Calculated properties

the 2D heterostructure MoO₃/MgAl₂S₄ was studied in HSE06 with r2SCAN's spin-orbit shift (remark: unreliable, as it has next to no gap), where its calculated bandgap of MgAl₂S₄ equals 3.018 eV and its calculated bandgap of MoO₃ equals 3.037 eV.

Within HSE06 with r2SCAN's spin-orbit shift, BiClTe on In2Se3-tet is found to have a calculated bandgap of In₂Se₃-tet of 1.50 eV.

Within HSE06 with r2SCAN's spin-orbit shift, MoSSe on MoTeSe is found to have a calculated bandgap of MoTeSe of 1.59 eV and a calculated bandgap of MoSSe of 1.94 eV.

the 2D heterostructure W₀.₂₅Mo₀.₇₅Se₂/WSTe was studied in HSE06 with r2SCAN's spin-orbit shift, where its calculated bandgap of WSTe equals 1.649 eV and its calculated bandgap of W0.25Mo0.75Se2 equals 1.776 eV.

the 2D heterostructure PbO/Sb₂Te₃ was studied in HSE06 with r2SCAN's spin-orbit shift, where its calculated bandgap of Sb₂Te₃ equals 0.718 eV and its calculated bandgap of PbO equals 3.56 eV.